First-principles data

At the hybrid DFT (HSE06) level, BaZnSn2F8 (space group P-1) shows a calculated monolayer band gap of 5.67 eV.